* InAl2BN4 (space group P-42m): DFT (PBEsol) directionally averaged hole effective mass (harmonic mean) 0.519 mₑ, polycrystalline shear modulus in the Voigt-Reuss-Hill approximation 117.5 GPa, Hill-averaged Young's modulus 297.0 GPa, elastic constant C11 318.2 GPa, elastic constant C12 162.8 GPa
* hexagonal La2O2S: DFT (PBE) directionally averaged hole effective mass (harmonic mean) 1.614 mₑ
* Mg6BiAs3 (space group Cm): DFT (PBEsol) directionally averaged hole effective mass (harmonic mean) 0.277 mₑ, polycrystalline shear modulus in the Voigt-Reuss-Hill approximation 19.94 GPa, Hill-averaged Young's modulus 52.61 GPa, highest Γ-point phonon frequency of the simulation cell 327.6 cm-1, excess enthalpy over a mechanical mixture of P-3m1 Mg3Bi2 and P-3m1 Mg3As2 25.29 meV per atom, ν_VRH 0.320
* MgHgSeTe (space group P3m1): WC directionally averaged hole effective mass (harmonic mean) 0.116 mₑ
* TiO2 (space group Pbcn), on the lattice of SnO2: DFT (PBE) directionally averaged hole effective mass (harmonic mean) 1.577 mₑ; vs experiment: unstrained TiO2 (anatase, I41/amd): hole mass 0.8 m_e
* BaPbZr2O6 (space group Pmm2): DFT (PBEsol) (remark: doubtful) directionally averaged hole effective mass (harmonic mean) 1.661 mₑ
* GaAl3N4 (space group I-42m), -1.5% biaxial strain in the (100) plane: AM05 (remark: doubtful) directionally averaged hole effective mass (harmonic mean) 0.636 mₑ
* beta-cristobalite SiO2 (space group I-42d), +2% biaxial strain in the (001) plane: DFT-LDA directionally averaged hole effective mass (harmonic mean) 2.567 mₑ, strain energy 1.114 meV per atom, half-trace of the in-plane stress tensor (compression negative) 0.659 GPa
* GaAlN2 (space group R3m), -1.6% biaxial strain in the (0001) plane: rev-vdW-DF2 directionally averaged hole effective mass (harmonic mean) 0.508 mₑ, strain energy 8.502 meV per atom, half-trace of the in-plane stress tensor (compression negative) -7.756 GPa
* BeZn2S2Se (space group P3m1): DFT (PBEsol) directionally averaged hole effective mass (harmonic mean) 0.352 mₑ, polycrystalline shear modulus in the Voigt-Reuss-Hill approximation 36.59 GPa, Hill-averaged Young's modulus 94.83 GPa, elastic constant C11 128.5 GPa, elastic constant C12 51.17 GPa
* In2AlP2As (space group I-4m2): DFT (PBEsol) directionally averaged hole effective mass (harmonic mean) 0.156 mₑ, polycrystalline shear modulus in the Voigt-Reuss-Hill approximation 33.28 GPa, Hill-averaged Young's modulus 86.05 GPa, elastic constant C11 122.5 GPa, elastic constant C12 32.71 GPa
* InGa3Al2N6 (space group Cm), +1% uniaxial strain along [010]: DFT (PBE) directionally averaged hole effective mass (harmonic mean) 0.480 mₑ, strain energy 0.950 meV per atom, uniaxial stress (+ tensile, − compressive) 2.532 GPa
* Bi3SbS3Te3 (space group Cm): DFT (PBE) directionally averaged hole effective mass (harmonic mean) 0.297 mₑ
* Cs2IBr (space group P4/mmm), 1 + 1 superlattice: DFT-LDA directionally averaged hole effective mass (harmonic mean) 0.738 mₑ
* ZB InP: DFT-LDA directionally averaged hole effective mass (harmonic mean) 0.101 mₑ; vs experiment: hole mass 0.4 m_e (averaged)
* cubic BAs, +1.5% uniaxial strain along [111]: DFT-LDA directionally averaged hole effective mass (harmonic mean) 0.230 mₑ
* CuAu-ordered InGaP2 (space group P-4m2), +2% biaxial strain in the (001) plane: DFT (PBEsol) directionally averaged hole effective mass (harmonic mean) 0.150 mₑ, polycrystalline shear modulus in the Voigt-Reuss-Hill approximation 39.22 GPa, Hill-averaged Young's modulus 98.71 GPa, elastic constant C11 124.4 GPa, elastic constant C12 27.96 GPa
* MgZnSe2 (space group P3m1), +2% biaxial strain in the (0001) plane: DFT (PBEsol) directionally averaged hole effective mass (harmonic mean) 0.340 mₑ, strain energy 5.395 meV per atom, half-trace of the in-plane stress tensor (compression negative) 1.814 GPa
* SrSe (space group Fm-3m), on the lattice of CaSe: DFT (PBEsol) directionally averaged hole effective mass (harmonic mean) 0.354 mₑ
* CdZnBr4, 2D form, on the lattice of CdZnCl4: DFT (PBE) (remark: doubtful) directionally averaged hole effective mass (harmonic mean) 0.719 mₑ
* NaSbN2 (space group R-3m): DFT (PBE) directionally averaged hole effective mass (harmonic mean) 1.794 mₑ
* Ga6Al2P7As (space group P3m1): DFT (PBEsol) directionally averaged hole effective mass (harmonic mean) 0.321 mₑ
* In5GaP6 (space group P3m1): DFT-LDA directionally averaged hole effective mass (harmonic mean) 0.157 mₑ
* CdHgZnTe3 (space group Imm2), -3% biaxial strain in the (001) plane: GLLB-SC directionally averaged hole effective mass (harmonic mean) 0.106 mₑ